Simulation summary

PBEsol gives HfSiC2 (space group P3m1) (+0.8% biaxial strain in the (0001) plane) a mean atomic volume of 13.1 Å³ per atom.